DFT results

Compound & Space group & Functional & Result \\
\hline
WRuO4 & P-421m, no. 113 & GGA-PBE & unit cell volume (Z = 2) 132.8 Å³ \\
NaEuSe2 & R-3m, no. 166 & r²SCAN & unit cell volume (hexagonal axes) 323.9 Å³; number of formula units Z 3; volume per atom 26.99 Å³ \\
NbPt6Zn & Cmmm, no. 65 & GGA-PBEsol & volume of the conventional unit cell (48 atoms) 717.6 Å³ \\
Au2ZrAl & Fm-3m & r²SCAN & cell volume V 288.8 Å³; number of formula units Z 4 \\
zinc-blende BeSe & F-43m & r2SCAN+rVV10 & volume of the unit cell (Z = 4) 137.0 Å³ \\
UFe2P2 & P4/nmm, no. 129 & MACE-MPA-0 (machine-learned potential) & unit cell volume (Z = 2) 134.1 Å³; volume per atom 13.41 Å³ \\
Zn2SeTe & Cm, no. 8 & PET-OMat-S (machine-learned potential) & unit cell volume 212.8 Å³; number of formula units Z 2 \\
Mg8Pt2Ni & C2/m, no. 12 & MACE-MPA-0 (machine-learned potential) & cell volume 411.2 Å³; number of formula units Z 2 \\
CaMgRu2Ge2 & P4mm, no. 99 & r²SCAN & volume of the unit cell (Z = 1) 113.7 Å³ \\
PbSn2ZnSe2S2 & Cm, no. 8 & r2SCAN+rVV10+SOC & unit cell volume (Z = 2) 422.8 Å³ \\
Cd2HgZn2Te5 & R3m, no. 160 & HSE & unit cell volume (hexagonal axes, 30 atoms) 983.6 Å³ \\
Tl3InSc4O8 & Pm, no. 6 & SevenNet-l3i5+D3(BJ) (machine-learned potential) & cell volume (Z = 1) 286.7 Å³ \\
Sc3Zr3FeBi2 & P-62m & r²SCAN & cell volume (Z = 1) 208.2 Å³ \\
RbCuC2 & P42/mmc, no. 131 & GGA-PBEsol & cell volume 196.4 Å³; number of atoms in the cell 8 \\
ScNbO4 & Cmmm & r²SCAN & conventional cell volume (Z = 2) 145.2 Å³ \\
Li3SbO4 (lithium orthoantimonate) & C2/m, no. 12 & optPBE-vdW & volume of the unit cell 156.2 Å³; number of formula units Z 2 \\